First-principles data

Zr4CuP [P4/mcc] | r²SCAN | density 6.75 g/cm³ | energy above competing phases 65 meV/atom | cohesive energy 5.63 eV/atom | states at Fermi level 0.81 per eV per atom